Computed values

Fe6CoMn2Ni3 [P4mm] by PET-OMat-S (machine-learned potential) => unit cell volume 134.1 Å³, number of formula units Z 1, volume per atom 11.17 Å³
Rb2AgCuTe2 [P-6m2] by r²SCAN50 => volume of the conventional unit cell 195.9 Å³, number of formula units Z 1
HgSe [Cm] by PBEsol => conventional cell volume (Z = 6) 347.3 Å³, volume per atom 28.94 Å³
La2NCl3 [Ibam] by r²SCAN+rVV10 => cell volume V 580.3 Å³, number of atoms in the cell 24, volume per atom 24.18 Å³
ZrTi2NbB8 [Cmmm] by PBEsol => cell volume V 216.0 Å³, number of atoms in the cell 24, volume per atom 9.001 Å³
Zn8RuTa7O28 [P1] by r²SCAN => cell volume V 543.8 Å³, number of atoms in the cell 44, volume per atom 12.36 Å³
Zr5TiSn2 [I4/mmm] by HSE06 => cell volume 344.0 Å³, number of formula units Z 2
TiFe3Co2N [P4/mmm] by r²SCAN => volume of the unit cell 79.03 Å³, number of formula units Z 1
ordered CuSn0.5Si0.5As2 [I-42m] by LDA => unit cell volume 340.0 Å³, number of atoms in the cell 16
RbTiCl3 [P63/mmc] by r²SCAN => unit cell volume 264.9 Å³, number of formula units Z 2
FeO [Immm] by r²SCAN+U => volume of the unit cell (4 atoms) 40.84 Å³
MgHfO2 [R3m] by r²SCAN => conventional cell volume (hexagonal axes, Z = 3) 127.9 Å³
Na3Sn2ClF6 [R-3c] by rVV10 => cell volume (hexagonal axes) 1232 Å³, number of formula units Z 6, volume per atom 17.11 Å³
GaAlSb2 [P3m1] by PBEsol => unit cell volume 463.1 Å³, number of formula units Z 4, volume per atom 28.94 Å³
Ba2GaTaO6 [Fm-3m] by HSE06 => volume of the unit cell (Z = 4) 521.6 Å³
PClF4 [Cmcm] by r²SCAN+D4 => cell volume 396.2 Å³, number of atoms in the cell 24, volume per atom 16.51 Å³
Cs3NiO2(O2)2 [P-1] by r²SCAN+U => cell volume V (20 atoms) 452.8 Å³
Y2ZnNi3 [R-3m] by r²SCAN => volume of the conventional unit cell (hexagonal axes, Z = 3) 287.1 Å³, volume per atom 15.95 Å³
Y4CBi2 [I4/mmm] by r²SCAN+rVV10 => volume of the unit cell 369.2 Å³, number of atoms in the cell 14
KGaO2 [R-3m] by r²SCAN => cell volume V (hexagonal axes, Z = 3) 144.7 Å³
WMo2N2 [I4/mmm] by PBE => volume of the unit cell (Z = 2) 113.4 Å³, volume per atom 11.34 Å³
double half-Heusler Ti2Ni2InSb by WC => cell volume (Z = 4) 408.0 Å³
PdNiGe [P4/nmm] by PET-OMAD-S (machine-learned potential) => conventional cell volume 79.53 Å³, number of formula units Z 2, volume per atom 13.25 Å³
Si2S3 [R-3m] by rVV10 => conventional cell volume (hexagonal axes) 271.3 Å³, number of formula units Z 3, volume per atom 18.09 Å³
Sc2CdGa [Fm-3m] by r²SCAN => conventional cell volume (16 atoms) 322.9 Å³
BeZn2CdTe4 [P-42m] by TM => volume of the conventional unit cell (8 atoms) 222.1 Å³
Sn2Si6C7Ge [P3m1] by PET-MAD-S 1.6 (machine-learned potential) => cell volume V (16 atoms) 204.5 Å³
Mg5PtV12O36 [P-1] by r²SCAN => unit cell volume (54 atoms) 608.6 Å³
ordered Mg0.2Cd0.8Se0.6S0.4 [C2] by vdW-DF3-opt2 => unit cell volume 538.7 Å³, number of atoms in the cell 20
Al2O3 [R3m] by r²SCAN => volume of the conventional unit cell (hexagonal axes, 15 atoms) 135.4 Å³
Sc3SnB [Pm-3m] by r²SCAN => unit-cell volume (5 atoms) 100.3 Å³
ordered W0.5Mo0.5Co3 [P4/mmm] by SevenNet-0 (machine-learned potential) => unit cell volume 92.98 Å³, number of atoms in the cell 8